- cubic ZnSi₂₃ in Pm3̄n: DFT-r2SCAN 11 component of the elastic stiffness tensor in Voigt notation 145 GPa, 12 component of the elastic stiffness tensor in Voigt notation 50.7 GPa, 44 component of the elastic stiffness tensor in Voigt notation 53.5 GPa
- monoclinic Sc₂Ba₃Ge₄O₁₄ in C2: DFT-r2SCAN 11 component of the elastic stiffness tensor in Voigt notation 146 GPa, 12 component of the elastic stiffness tensor in Voigt notation 70.8 GPa, 13 component of the elastic stiffness tensor in Voigt notation 64.4 GPa, 22 component of the elastic stiffness tensor in Voigt notation 155 GPa, 23 component of the elastic stiffness tensor in Voigt notation 65.8 GPa, 33 component of the elastic stiffness tensor in Voigt notation 157 GPa
- rhombohedral KAl₃S₂O₁₄H₆ in R3̄m: DFT-r2SCAN 11 component of the elastic stiffness tensor in Voigt notation 191 GPa, 12 component of the elastic stiffness tensor in Voigt notation 49.4 GPa, 13 component of the elastic stiffness tensor in Voigt notation 25.4 GPa, 33 component of the elastic stiffness tensor in Voigt notation 69.7 GPa, 44 component of the elastic stiffness tensor in Voigt notation 44.2 GPa, 14 component of the elastic stiffness tensor in Voigt notation 4.5 GPa
- cubic La₃SbI₃ in I4₁32: r2SCAN+rVV10 11 component of the elastic stiffness tensor in Voigt notation 81.0 GPa, 12 component of the elastic stiffness tensor in Voigt notation 8.1 GPa, 44 component of the elastic stiffness tensor in Voigt notation 7.4 GPa
- monoclinic AlIn₂Ba₂ in C2/m: DFT-r2SCAN 44 component of the elastic stiffness tensor in Voigt notation 29.1 GPa, 55 component of the elastic stiffness tensor in Voigt notation 16.0 GPa, 66 component of the elastic stiffness tensor in Voigt notation 11.2 GPa, 15 component of the elastic stiffness tensor in Voigt notation -4.6 GPa, 25 component of the elastic stiffness tensor in Voigt notation 7.2 GPa, 35 component of the elastic stiffness tensor in Voigt notation -1.4 GPa
- orthorhombic Ga₃AuSr₄ in Pmm2: DFT-r2SCAN 44 component of the elastic stiffness tensor in Voigt notation 19.3 GPa, 55 component of the elastic stiffness tensor in Voigt notation 13.3 GPa, 66 component of the elastic stiffness tensor in Voigt notation 19.9 GPa
- Ba3Si6O9N4 in P3: DFT-r2SCAN 15 component of the elastic stiffness tensor in Voigt notation -16.2 GPa
- triclinic CoLa₄Si in P1̄: DFT-r2SCAN 11 component of the elastic stiffness tensor in Voigt notation 45.9 GPa, 12 component of the elastic stiffness tensor in Voigt notation 28.6 GPa, 13 component of the elastic stiffness tensor in Voigt notation 30.5 GPa, 22 component of the elastic stiffness tensor in Voigt notation 79.8 GPa, 23 component of the elastic stiffness tensor in Voigt notation 21.7 GPa, 33 component of the elastic stiffness tensor in Voigt notation 53.8 GPa